Computed values

Task: estimate the DFT (r2SCAN) result for Ti4In5Al (space group P4/m).
Answer: energy above the convex hull 65 meV/atom, cohesive energy per atom 3.66 eV per atom, DOS at the Fermi level 0.52 per eV per atom, Sommerfeld constant without mass enhancement 12.3 mJ/(mol K²) and density 6.87 g/cc

Q: What does DFT (r2SCAN) give for YIr$_{2}$Ge$_{2}$ (space group I4/mmm, tetragonal)?
A: The energy above the convex hull is 12 meV/atom, the cohesive energy per atom is 6.06 eV per atom, the DOS at the Fermi level is 0.34 per eV per atom, the Sommerfeld constant without mass enhancement is 4.00 mJ/(mol K²), the density is 11.72 g/cc and the DFT+SOC formation energy is -0.812 eV per atom.

Task: estimate the DFT (r2SCAN) result for ZrFeSi2 (space group Pnma).
Answer: energy above the convex hull 85 meV/atom, cohesive energy per atom 5.48 eV per atom, DOS at the Fermi level 0.21 per eV per atom, Sommerfeld constant without mass enhancement 1.96 mJ/(mol K²) and density 5.94 g/cc

Q: What does DFT (r2SCAN) give for PdPtGa (space group Pnma, orthorhombic)?
A: The energy above the convex hull is 16 meV/atom, the cohesive energy per atom is 4.83 eV per atom, the DOS at the Fermi level is 0.34 per eV per atom, the Sommerfeld constant without mass enhancement is 2.43 mJ/(mol K²), the density is 13.97 g/cc and the DFT+SOC formation energy is -0.602 eV per atom.